First-principles data

RaYCuCoO5 (P4/nmm) by r2SCAN+U -> formation energy per atom -2.26 eV/atom
NbWMo (Cmme), external pressure of 16 GPa by DFT (LDA) -> near-Fermi-level density of states (DOS, window half-width ≈ 0.2 eV) 0.488 states/eV per atom
Ti2Se (C2/m) by DFT (r2SCAN) -> stiffness matrix element C44 63.0 GPa, stiffness matrix element C55 34.3 GPa, stiffness matrix element C66 57.2 GPa, stiffness matrix element C15 -7.1 GPa, stiffness matrix element C25 0.9 GPa, stiffness matrix element C35 -5.1 GPa
La3YO6 (R-3) by DFT (r2SCAN) -> main Raman peak position 284 cm⁻¹, Raman peak area percent (strongest line) 28, scattering efficiency per unit path length and solid angle of the strongest Raman peak 150 ×10⁻⁹ per cm per sr, Raman efficiency summed over all modes 550 ×10⁻⁹ per cm per sr, directionally averaged high-frequency permittivity 3.95
Cd2Zn2Te3Se (C2) by r2SCAN+rVV10 -> F_vib(50 K) 21 meV/atom, F_vib(100 K) 14 meV/atom, F_vib(200 K) -14 meV/atom, F_vib(298 K) -53 meV/atom, F_vib(600 K) -217 meV/atom, F_vib(1000 K) -495 meV/atom
CsAgZrTe3 (P21/m) by r2SCAN+rVV10 -> number of 5p electrons per cesium atom in filled states 6.0, occupied Cs 5p band centre relative to the VBM -9.12 eV, number of 4d electrons per silver atom in filled states 9.9, occupied Ag 4d band centre relative to the VBM -4.61 eV, number of 4d electrons per zirconium atom in filled states 2.8, occupied Zr 4d band centre relative to the VBM -2.82 eV
Ti2PdAuGa4 (Amm2) by revTPSS (remark: doubtful: it includes the strain energy of another functional's geometry) -> formation energy per atom -0.44 eV/atom
CuZn2InSe4 (I-42m), electrons by r2SCAN + SOC (remark: The undoped crystal's own electrons and holes change the coefficient by 10 μV/K or more up to 10¹⁸ per cm³ at 900 K, and the second set's often at heavier doping and lower temperature too. Those values hang on the gap, and on giving electrons and holes the same relaxation time. r2SCAN usually makes a gap too narrow. HSE06 gives these bands a gap of 1.37 eV) -> highest power factor normalised by the relaxation time at room temperature 1.1 ×10¹⁰ W/(m K² s), highest power factor normalised by the relaxation time at 600 K 3.1 ×10¹⁰ W/(m K² s), highest power factor normalised by the relaxation time at 900 K 5.7 ×10¹⁰ W/(m K² s)
La5Nb2O12 (C2/m), (11-2) surface, ending in O over NbO4, from the bulk band edges by DFT (r2SCAN) -> E_vac − E_CBM 2.17 eV
ZrCu4Al8 (I4/mmm) by DFT (r2SCAN) -> bare Drude plasma energy 4.02 eV, smallest principal Drude plasma energy ħω_p 3.79 eV, energy of the lowest-lying plasmon 16.49 eV, plasmonic quality factor −ε1/ε2 at 633 nm 0.07, solar absorptance of an opaque sample 35 %, visible transmittance T_vis at a film thickness of 10 nm 15 %
orthorhombic perovskite lanthanum yttrium oxide, O monovacancy (V_O), 8d (0.19, 0.57, 0.69), at the defect's most favourable chemical potentials by r2SCAN with HSE06 band edges (remark: further charges may be stable) -> E_f(q = +2, EF = E_VBM) -6.83 eV, E_f(q = +1, EF = E_VBM) -3.56 eV, E_f(q = 0, EF = E_VBM) 0.72 eV, E_f(q = -1, EF = E_VBM) 6.03 eV
a-Si23.8Li8.1Al6.5O61.5 by r2SCAN+rVV10 (remark: a learned potential made the glass) -> material density 2.334 g/cm3, E 65.049 GPa, average cation coordination 3.966, mean bond distance 1.727 Å, formation energy -2.948 eV/atom
Mg3Ga2O4 (R-3m), nonmagnetic calculation by DFT (r2SCAN) -> formation energy per atom -2.30 eV/atom
InO (I4/mmm), at 300 K by DFT (r2SCAN) -> intragranular κ_lat along the a axis (grain size 100 nm) 13 W m⁻¹ K⁻¹, b-axis κph within one 100 nm crystallite 13 W m⁻¹ K⁻¹, c-axis lattice thermal conductivity of a single 100 nm grain 8.3 W m⁻¹ K⁻¹
K2CoF4 (potassium tetrafluorocobaltate(II)) (C2/m) by r2SCAN+U -> root-mean-square displacement of K along one axis at 0 K 0.061 Å, root-mean-square displacement of Co along one axis at 0 K 0.041 Å, root-mean-square displacement of F along one axis at 0 K 0.071 Å
Cd4OS3 (Pmn21), electrons by r2SCAN + SOC -> thermopower S with 1e+18 carriers/cm³ at 600 K -340 uV/K, thermopower S with 1e+19 carriers/cm³ at 600 K -160 uV/K, thermopower S with 1e+20 carriers/cm³ at 600 K -51 uV/K